Computed values

LiAgB2S4 (I-4) by DFT-LDA -> formation energy -0.66 eV/atom
CaCdO2 (P4/mmm) by r2SCAN meta-GGA -> formation energy -2.25 eV/atom
FeSeBr7 (Pc) by r2SCAN+U+rVV10 -> formation energy -0.36 eV/atom
Al3TaTi2 (P2/m) by MS1 -> formation energy -0.37 eV/atom
Y2N (P-3m1), no spin by r2SCAN+D4 -> formation energy -1.22 eV/atom
MgCd2SSe2 (P3m1) by r2SCAN meta-GGA -> formation energy -0.94 eV/atom
Br2I4ThTl2 (C2/m) by r2SCAN+rVV10 -> formation energy -1.23 eV/atom
Al2CuNiRu2Ti2 (P-4m2) by r2SCAN meta-GGA -> formation energy -0.63 eV/atom
Cu2NaS4Ta (Ama2) by r2SCAN meta-GGA -> formation energy -0.90 eV/atom
La2Co4Sb3As (Amm2) by MACE-MPA-0 (machine-learned potential) -> formation energy -0.56 eV/atom
BaPt2Sb2 (I4/mmm) by DFT-LDA -> formation energy -0.68 eV/atom
Ba3O6Ru (P2_1/c) by r2SCAN meta-GGA -> formation energy -2.26 eV/atom